When CoAu5Al2Bi2 (P3m1) is calculated with MACE-MPA-0 (machine-learned potential), the elastic stiffness coefficient c44 is 7.19 GPa, the ν_VRH is 0.445, the aggregate compressional wave velocity VP is 2.589 km/s, the shear sound speed (polycrystalline) is 0.817 km/s and the θD from elastic constants is 99.29 K.

We ran PET-OMat-S (machine-learned potential) on BeCu4S5 (R3m) and found that its elastic stiffness coefficient c44 is 20.13 GPa, its ν_VRH is 0.389, its aggregate compressional wave velocity VP is 5.178 km/s, its shear sound speed (polycrystalline) is 2.207 km/s and its θD from elastic constants is 288.9 K.